[DFT (r2SCAN)] Zr5Si3P (space group P63/mcm, No. 193): calculated band gap = 0.00 eV
[r2SCAN+rVV10] Ag3CuI4 (space group I-42m, No. 121): calculated band gap = 1.51 eV
[TASK] strontium stannate (SrSnO3) (space group R-3c, No. 167): calculated band gap = 3.33 eV; vs measured: SrSnO3 (Pnma): band gap 4.16 eV
[r2SCAN+rVV10] C6H5ClN2O (space group P21/c, No. 14): calculated band gap = 3.89 eV
[DFT-PBEsol] ordered Cd0.75Zn0.25Te (space group Pmm2, No. 25): calculated band gap = 0.73 eV
[QSGW] AsSeI (space group P21/c, No. 14), after r2SCAN+rVV10 structural relaxation: calculated band gap = 2.56 eV
[r2SCAN+SOC] Ba2Cd (space group I4/mmm): calculated band gap = 0.00 eV
[hybrid DFT (HSE06)] Li2US3 (space group C2/m, No. 12): calculated band gap = 2.26 eV
[GW (G0W0 from HSE06)] Ga4BiAs3 (space group P-43m, No. 215): calculated band gap = 0.40 eV
[SCAN0] C16H4F6P2Se2 (space group P-1, No. 2): calculated band gap = 2.91 eV
[hybrid DFT (HSE06)] C8H10N4OS2 (space group P21): calculated band gap = 2.35 eV
[hybrid DFT (HSE06)] Cs6Cr2O7 (space group P21/c, No. 14): calculated band gap = 3.42 eV
[DFT (r2SCAN)] ordered Zr0.5Ti1.5Rh3 (space group P21/m, No. 11): calculated band gap = 0.00 eV
[TASK] spinel Ge2SiN4, biaxially strained by +2% in the (111) plane: calculated band gap = 2.53 eV
[hybrid DFT (HSE06)] RbNaTeI6 (space group P312, No. 149): calculated band gap = 2.72 eV
[hybrid DFT (HSE06)] NdV2O6(IO3) (space group Pbcm, No. 57) (remark: 4f levels left out): calculated band gap = 3.90 eV
[hybrid DFT (HSE06)] MgMn2S4 (space group P2/m): calculated band gap = 1.16 eV
[HSE06+D3] Zr2PtS6 (space group P-31m, No. 162), biaxially strained by -1% in the (0001) plane: calculated band gap = 2.02 eV
[PBEsol+D3(BJ)] NaAg2AlF6 (space group Fm-3m): calculated band gap = 2.04 eV
[DFT (r2SCAN)] MnTeSe (space group F-43m, No. 216): calculated band gap = 0.00 eV
[hybrid DFT (HSE06)] PbGeTeSe (space group Pmn21): calculated band gap = 0.62 eV
[rev-vdW-DF2+U] AsPO4 (space group I41/a, No. 88), pressurized to 6 GPa: calculated band gap = 3.35 eV
[DFT (r2SCAN)] orthorhombic CaVO3 (space group Pnma, No. 62): calculated band gap = 0.00 eV
[DFT (r2SCAN)] Ca2Ir2In3Ge (space group Cm): calculated band gap = 0.00 eV